Simulation summary

crystal, symmetry, method, E_hull [meV per atom], E_coh [eV/atom], electronic density of states at the Fermi level N(EF) [per eV per atom], Sommerfeld parameter γ from the bare DOS at EF [mJ/(mol K²)], crystal density [g/cc]
Cu8AgAl4, "Pmm2, #25", DFT (r2SCAN), 104, 3.83, 0.24, 7.3, 6.98
BaIn3Ge2, "C2/m, #12", DFT (r2SCAN), 118, 3.11, 0.28, 3.96, 6.30